First-principles data

According to AM05, tetragonal Mn₂GaGe [I4mm] (remark: doubtful: the result may owe much to the strain of another method's geometry) has a magnetic moment of 1.38 μB per atom.

At the r²SCAN+U+rVV10 level, RbTl2MnCl6 [P21/c] shows a magnetic moment of 0.40 μB per atom.

At the r²SCAN+rVV10 level, monoclinic AlSnTaO₆ [P2] shows a magnetic moment of 0.00 μB per atom.

At the OFR2 level, monoclinic MnPt₃Se₈ [C2/m] shows a magnetic moment of 0.26 μB per atom.

According to r²SCAN+rVV10, triclinic ordered Ba₂.₅Sr₀.₅TeO₆ [P1̄] has a magnetic moment of 0.00 μB per atom.

At the r²SCAN+U+rVV10 level, Ni3SnO5 [P-1] shows a magnetic moment of 0.00 μB per atom.

According to DFT (r2SCAN), rhombohedral ordered Cs₀.₂₅Rb₀.₇₅GdSe₂ [R3̄m] has a magnetic moment of 1.75 μB per atom.

According to r²SCAN+rVV10, trigonal In₂BiTe [P3̄m1] has a magnetic moment of 0.00 μB per atom.

At the DFT (r2SCAN) level, Nb2Sn [I4/mmm] shows a magnetic moment of 0.00 μB per atom.

At the revTPSS level, A15 triniobium aluminide [Pm3̄n] shows a magnetic moment of 0.00 μB per atom.

According to LDA+U, triclinic C₁₄H₈Fe₂N₆O₄S₄ [P1̄] (at 2 GPa) has a magnetic moment of 0.05 μB per atom.

At the DFT (r2SCAN) level, SrLa3Al4O12 [Im-3m] shows a magnetic moment of 0.00 μB per atom.